Calculated properties

According to DFT (r2SCAN), NpRu<sub>2</sub>Si<sub>2</sub> (neptunium ruthenium silicide) (I4/mmm, No. 139) has a density of states at the Fermi level of 0.50 per eV per atom.
According to r²SCAN+rVV10 with HSE06 band edges, F on S's site in Zn4(P2S6)3 (C2/m) (site 8j at 0.08 0.35 0.34) has a trap level E<sub>t</sub> − E<sub>v</sub> (+/-) of 1.75 eV and a trap depth E<sub>c</sub> − E<sub>t</sub> (+/-) of 1.02 eV.